{"compound": "KZnSb", "space_group": "F-43m", "method": "DFT-HSE06", "unit-cell volume (12 atoms) [Å³]": 337.8, "volume per atom [Å³]": 28.15}
{"compound": "ZrPt2Sn", "space_group": "P42/mmc", "method": "DFT-PBEsol", "unit-cell volume [Å³]": 295.4, "number of atoms in the cell": 16}
{"compound": "HfTi2Zn3", "space_group": "P4/mmm", "method": "DFT-PBEsol", "unit-cell volume (Z = 1) [Å³]": 94.07}
{"compound": "Ti2NiCd5", "space_group": "I4/mmm", "method": "HISS", "unit-cell volume [Å³]": 288.9, "number of atoms in the cell": 16}
{"compound": "CsYTi2O6", "space_group": "P4/mmm", "method": "SevenNet-0 (machine-learned potential)", "unit-cell volume [Å³]": 124.8, "number of formula units Z": 1}
{"compound": "TiMoIr3Co3", "space_group": "P-4m2", "method": "LAK", "unit-cell volume (8 atoms) [Å³]": 106.6, "volume per atom [Å³]": 13.33}
{"compound": "Ga5P4Sb", "space_group": "I-4m2", "method": "N12", "unit-cell volume [Å³]": 427.1, "number of formula units Z": 2}
{"compound": "NiFe", "space_group": "P-6m2", "method": "PET-OMat-S (machine-learned potential)", "unit-cell volume [Å³]": 20.76, "number of atoms in the cell": 2}
{"compound": "Cs2SeF2Cl4", "space_group": "I4/mmm", "method": "WC", "unit-cell volume (18 atoms) [Å³]": 509.2, "volume per atom [Å³]": 28.29}
{"compound": "YSi2TaSe8", "space_group": "I-4m2", "method": "MS0", "unit-cell volume [Å³]": 605.3, "number of atoms in the cell": 24, "volume per atom [Å³]": 25.22}
{"compound": "ferric oxychloride", "space_group": "Pmm2", "method": "r2SCAN+U", "unit-cell volume [Å³]": 56.67, "number of formula units Z": 1, "volume per atom [Å³]": 18.89}
{"compound": "Ag4TeSe5", "space_group": "P1", "method": "DFT-r2SCAN", "unit-cell volume [Å³]": 263.1, "number of formula units Z": 1}
{"compound": "SrMgAu2In", "space_group": "I-4m2", "method": "DFT-r2SCAN", "unit-cell volume [Å³]": 241.5, "number of formula units Z": 2}
{"compound": "YIn3Al2N6", "space_group": "Cm", "method": "DFT-PBE", "unit-cell volume [Å³]": 345.1, "number of formula units Z": 2}
{"compound": "tricesium hexafluoroaluminate", "space_group": "Fm-3m", "method": "DFT-PBE", "unit-cell volume (40 atoms) [Å³]": 836.4, "volume per atom [Å³]": 20.91}
{"compound": "PdFe", "space_group": "Pm-3m", "method": "DFT-PBE", "remark": "not the ground state", "unit-cell volume (2 atoms) [Å³]": 28.72}